DFT results

Calculations on Cr2ZrS4 in C2/m with HSE06 yield a calculated bandgap energy of 0.00 eV.
With HSE06, we obtain for TlHgInF2 in P21/m a calculated bandgap energy of 0.18 eV.